Computed values

Compound; Symmetry; Theory; Unit cell volume [Å³]; Number of formula units Z
KBeB3N4; P-6m2; r2SCAN; 122.4; 1